formula, symmetry, theory, result
BTe, R-3m, r²SCAN+rVV10, B root mean square displacement (1D RMSD) at 0 K 0.058 Å; Te root mean square displacement (1D RMSD) at 0 K 0.034 Å
Bi2La4S9, Pnma, r²SCAN and r²SCAN+rVV10, electronic dielectric constant 8.54; ionic contribution to the dielectric constant 17.6; index of refraction (n) 2.92; birefringence 0.054; sub-bandgap reflectance 0.240; electronic contribution to the polarizability 63.1 Å³ per formula unit